Computed values

Na2Mn2PaTe6 in C2/m, monoclinic; r2SCAN+rVV10; E_above_hull 36 meV atom⁻¹; energy of cohesion 3.65 eV atom⁻¹; D(EF) 0.20 per eV per atom; bare electronic specific heat coefficient γ 5.2 mJ/(mol K²); density 5.72 g/cm^3; ΔEf with SOC -0.828 eV atom⁻¹
NaBa2IO6 in Fm-3m; r2SCAN; isochoric heat capacity CV at T = 50 K 49 J/(mol K); isochoric heat capacity CV at T = 100 K 102 J/(mol K); isochoric heat capacity CV at T = 200 K 165 J/(mol K); isochoric heat capacity CV at T = 298 K 198 J/(mol K); isochoric heat capacity CV at T = 600 K 233 J/(mol K); isochoric heat capacity CV at T = 1000 K 243 J/(mol K)
La2MnPt4Sb3 in P-4m2; r2SCAN; E_above_hull 67 meV atom⁻¹; energy of cohesion 5.13 eV atom⁻¹; D(EF) 0.42 per eV per atom; bare electronic specific heat coefficient γ 9.9 mJ/(mol K²); density 11.1 g/cm^3; ΔEf with SOC -0.960 eV atom⁻¹
MnPd7Te2 in I4/mmm; r2SCAN; E_above_hull 43 meV atom⁻¹; energy of cohesion 3.97 eV atom⁻¹; D(EF) 0.53 per eV per atom; bare electronic specific heat coefficient γ 12.6 mJ/(mol K²); density 9.85 g/cm^3; ΔEf with SOC -0.314 eV atom⁻¹
amorphous FeNiZr alloy (atomic ratio Fe:Ni:Zr = 69:21:10); r2SCAN (remark: a learned potential made the glass); vibrational entropy at 300 K 3.72 k_B per atom; zero-point energy 34.8 meV atom⁻¹
Sr2Zn3NiSi4N2 in C222, orthorhombic; PBEsol+DMFT; Sommerfeld coefficient γ 6.00 mJ/(mol K²)
Cr3Pt12In in P4/mmm, tetragonal; r2SCAN; E_above_hull 2 meV atom⁻¹; energy of cohesion 5.42 eV atom⁻¹; D(EF) 1.10 per eV per atom; bare electronic specific heat coefficient γ 41.4 mJ/(mol K²); density 17.87 g/cm^3; ΔEf with SOC -0.338 eV atom⁻¹
YAu4Bi in P6/mmm, hexagonal; r2SCAN; E_above_hull 72 meV atom⁻¹; energy of cohesion 3.79 eV atom⁻¹; D(EF) 0.39 per eV per atom; bare electronic specific heat coefficient γ 5.52 mJ/(mol K²); density 13.98 g/cm^3; ΔEf with SOC -0.428 eV atom⁻¹
Nb6VIn in Pm-3; r2SCAN; E_above_hull 21 meV atom⁻¹; energy of cohesion 5.75 eV atom⁻¹; D(EF) 0.87 per eV per atom; bare electronic specific heat coefficient γ 16.40 mJ/(mol K²); density 8.35 g/cm^3
Nd2Ni2In in P4/mbm; r2SCAN; E_above_hull 25 meV atom⁻¹; D(EF) 0.64 per eV per atom; bare electronic specific heat coefficient γ 7.55 mJ/(mol K²); density 8.04 g/cm^3
SrFe2O4 in Pnma, orthorhombic, element: Sr; harmonic phonons in HSE06 (as a correction to r2SCAN's, with PBEsol+U's Born charges); HSE06 ratio of the top to the bottom of the first phonon gap (1 if gapless) 1; vibrational zero-point energy (ZPE) with the HSE06 hybrid functional 59.8 meV atom⁻¹; HSE06 vibrational entropy S_vib at 298 K 137.2 J/(mol K); lattice heat capacity at 298 K from HSE06 harmonic phonons 140.7 J/(mol K); average vibrational frequency of Sr (HSE06) 167 cm-1; HSE06-calculated mean force constant of the strontium sublattice 169 N/m
CuAl2Se4 in I-42m, tetragonal; PET-OMAD-S (machine-learned potential); lowest q = 0 optical phonon frequency ν_opt (minus sign if imaginary) 57.73 cm-1; directionally averaged linear coefficient of thermal expansion (CTE) at room temperature 10.13 ×10⁻⁶ K⁻¹; macroscopic Grüneisen parameter at room temperature 0.719; heat capacity Cp at room temperature 161.91 J/(mol K); 298.15 K entropy 244.58 J/(mol K)